HSE06 predicts that GaInAl2O6 [P-3m1] has a unit cell volume (10 atoms) of 101.5 Å³ and a volume per atom of 10.15 Å³. EAM (force field) gives Fe2Co5Ni3 [P3m1] a unit cell volume (10 atoms) of 111.2 Å³. r²SCAN gives Zn₂PtO₄ [Imma] a cell volume V (Z = 4) of 313.3 Å³. r²SCAN gives BaWP₃ [C2/m] a unit cell volume of 513.8 Å³ and a number of formula units Z of 4. PET-OMat-S (machine-learned potential) gives InGaN₂ [R3m] a cell volume V (hexagonal axes) of 333.8 Å³ and a number of formula units Z of 6. LDA predicts that SnSi₂C₃ [I4̄m2] has a cell volume V of 139.6 Å³ and a number of formula units Z of 2. PBE predicts that RhCo [P6₃/mmc] has a volume of the unit cell of 51.42 Å³, a number of formula units Z of 2 and a volume per atom of 12.86 Å³. EAM (force field) gives W₃Mo₃Al₂ [Pmm2] a unit cell volume of 132.7 Å³ and a number of formula units Z of 1.